We ran r²SCAN on LiCa2Fe2N3 in C2/c and found that its net magnetization is 0.0 μB/atom.

We ran r²SCAN on TiAgZn4 in P6/mmm and found that its net magnetization is 0.1 μB/atom.

We ran r2SCAN+rVV10 on AgIn2AsTe2 in I-4m2 and found that its net magnetization is 0.0 μB/atom.

When Mn2CoSi in F-43m (lattice fixed to that of Mn2RuSi) is calculated with GGA-PBEsol (remark: doubtful), the net magnetization is 0.8 μB/atom.

When TlCu3S2 in C2/m is calculated with r2SCAN+rVV10, the net magnetization is 0.0 μB/atom.

We ran r²SCAN on Ag7CdCr8Hf8S32 in Fmm2 (remark: the magnetic order is undecided) and found that its net magnetization is 0.4 μB/atom.

We ran r²SCAN on EuSn in Cmcm and found that its net magnetization is 3.6 μB/atom.

We ran r²SCAN on MgGaCrS4 in Imma and found that its net magnetization is 0.0 μB/atom.

We ran HSE06+D3 on Bi2SnS4 in R-3m and found that its net magnetization is 0.0 μB/atom.

When Cu4(SO4)Te in P-1 is calculated with r2SCAN+rVV10 (remark: the magnetic order is undecided), the net magnetization is 0.1 μB/atom.

When Ti2V3CN4 in P-6m2 is calculated with MS-PBEl, the net magnetization is 0.1 μB/atom.

We ran r2SCAN+U on Fe2O(SO4)2 in C2/m and found that its net magnetization is 0.0 μB/atom.